Calculated properties

At the r²SCAN level, TlYSe4 (P4/nbm) shows an energy of formation of -1.06 eV per atom.